Simulation summary

HSE06 gives AgSc(SeO4)2 in C2/m, #12 a high-frequency relative permittivity of 3.00, a refractive index n of 1.73, a birefringence Δn of 0.043, a sub-bandgap reflectance of 0.072 and an electronic dipole polarizability of 16.8 Å³ per formula unit.
r2SCAN+rVV10 predicts that HfN (100) deposited on Mg2Ge (111) has a shortest film–substrate distance of 2.17 Å and an interfacial dipole energy of -0.59 eV.
r2SCAN with HSE06 band edges gives a hydrogen vacancy in Rb2ZnH4 in Pnma, #62 (direct coordinates 0.46 0.25 0.59, Wyckoff symbol 4c) a ZPL energy for hole capture by the 0 charge state of 2.95 eV, a ⟨ħω⟩ (h⁺ capture, initial q = 0) of 76 meV, a peak emission energy Eem for hole capture at charge 0 (if radiative) of 1.99 eV and a PL band width W(300 K) for hole capture by the 0 state of 0.67 eV.
r2SCAN+U predicts that InV7O18 in C2, #5 has an average volume per atom of 21.3 A^3/atom.
HSEsol, of the electrons alone, at long wavelengths gives ZnAlPS in R3m, #160 a birefringence Δn of 0.006 and a refractive index n of 2.501.
r2SCAN predicts that the 193Ir nuclear gamma resonance (NGR) spectrum of Hf6NbIr5 in Cmmm, #65 has a mean isomer shift δ with respect to metallic iridium of 1.31 mm/s.
rev-vdW-DF2 predicts that SnBrF in P4/nmm, #129 has a formation energy of -1.59 eV/atom.
r2SCAN+U gives FeRh15O24 in Pc, #7 a net magnetization of 0.00 Bohr magnetons per atom.